According to r2SCAN, RaCe2CoS5 (I4/mcm, No. 140) has a sizes of spin moments (with spin-orbit coupling, Ce) of 0.95 μB and a sizes of spin moments (with spin-orbit coupling, Co) of 2.25 μB.
At the r2SCAN level, PbTiSe3 (P-1, No. 2) shows a volume of 25.9 Å³/atom.